Calculated properties

When C10H12Br4Cl2CuN2O [P-1] is calculated with r2SCAN+rVV10, the convex hull distance ΔE_hull is 200 meV/atom, the cohesive energy E_c is 4.33 eV per atom and the volumetric mass density is 2.43 g/cm^3.

When migration of the Zr interstitial in zinc telluride (ZnTe) [F4̄3m] (zinc-blende, charge state +1, unpaired electrons: 3) is calculated with DFT-r2SCAN (remark: The search reached its limit of time before it had tried every likely hop, so a lower path is likelier than usual; If the spin changes on the way, to 1 unpaired electrons, the barrier in r2SCAN could be as low as 1.38 eV), the energy barrier for three-dimensional migration is 2.01 eV.